{"compound": "Ag2 C1 Ti1", "space_group": "I4/mmm", "method": "r²SCAN", "total spin moment [μB per formula unit]": 0.00}
{"compound": "spinel magnesium indium oxide", "method": "r²SCAN", "total spin moment per formula unit [μB]": 0.00}
{"compound": "As2 O6 Pb1", "space_group": "P63/mcm", "method": "r²SCAN", "net moment [μB/formula unit]": 0.00}
{"compound": "Co1 N2 Re7", "space_group": "Pmm2", "method": "r²SCAN", "total magnetic moment per formula unit [μB]": 0.00}
{"compound": "Cu3 O4 Sn1", "space_group": "Pmm2", "method": "BEEF-vdW", "total magnetic moment per formula unit [μB]": 0.40}
{"compound": "Al2 C1 S1", "space_group": "P-3m1", "method": "optB86b-vdW", "magnetic moment per formula unit [μB]": 0.00}
{"compound": "Al1 K1 Te2", "space_group": "C2/c", "method": "HSE06+D3", "magnetic moment per formula unit [μB]": 0.00}
{"compound": "Ni3 O6 Pb1", "space_group": "R3", "method": "r2SCAN+U", "total spin moment [μB/formula unit]": 0.00}
{"compound": "Cu3 Na3 P2", "space_group": "R-3m", "method": "GGA-PBEsol", "net moment per formula unit [μB]": 0.00}
{"compound": "Fe1 O7 P2", "space_group": "P21/m", "method": "r2SCAN+U", "net moment per formula unit [μB]": 6.0}
{"compound": "Pt2Co5Cu", "space_group": "Cmmm", "method": "r²SCAN", "remark": "another spin order may be lower", "magnetic moment per formula unit [μB]": 10.42}
{"compound": "Al2 Te5 Zn4", "space_group": "I41/amd", "method": "r2SCAN+rVV10", "net moment per formula unit [μB]": 0.00}